CoNiAl2 [P21] by PET-OMat-S (machine-learned potential) -> cell volume (Z = 2) 97.52 Å³
cubic Ni3OsAl4 [Im-3m] by rSCAN -> unit cell volume 195.8 Å³, number of formula units Z 2